alpha-quartz-type gallium arsenate(01-12) slab (space group P3121, No. 152) by r²SCAN+rVV10 => surface semi-local DFT ionization potential (IP) 9.62 eV, surface electron affinity χ from a semilocal functional 5.51 eV